DFT results

HSE predicts that Ga9As7S2Cl2 [Imm2] has a theoretical smallest direct band-gap energy Eg,dir of 1.48 eV.